Simulation summary

compound; symmetry; method; result
BaSrTi2O6; R3m, no. 160; PET-MAD-S 1.6 (machine-learned potential); "cell volume (hexagonal axes) 375.0 Å³; number of atoms in the cell 30; volume per atom 12.50 Å³"
AlN; P63/mmc, no. 194; r²SCAN+D3(BJ); cell volume V (Z = 2) 33.44 Å³